Simulation summary

PdAg5Au4 (P4/mmm); r2SCAN meta-GGA; energy above hull 18 meV/atom; cohesive energy 3.29 eV/atom; states at Fermi level 0.28 per eV per atom; unenhanced Sommerfeld coefficient 6.6 mJ/(mol K²); density 13.94 g/cm³; formation energy with spin-orbit coupling -0.079 eV/atom
WCr2Al (Imm2); r2SCAN meta-GGA; energy above hull 110 meV/atom; cohesive energy 4.65 eV/atom; states at Fermi level 0.03 per eV per atom; unenhanced Sommerfeld coefficient 0.32 mJ/(mol K²); density 9.48 g/cm³; formation energy with spin-orbit coupling -0.006 eV/atom
V4Ni (Fmmm); PBEsol+DMFT; electronic heat capacity coefficient γ 22.610 mJ/(mol K²)
Mg4In5Sn2 (P2/m); r2SCAN meta-GGA; cohesive energy 2.39 eV/atom; states at Fermi level 0.37 per eV per atom; unenhanced Sommerfeld coefficient 9.6 mJ/(mol K²); density 5.69 g/cm³; formation energy with spin-orbit coupling -0.088 eV/atom